amorphous N40Si36W24
functional: DFT (r2SCAN)
remark: a learned potential made the glass; the alloy has partly unmixed; not converged
S(300 K): 20.6 μV/K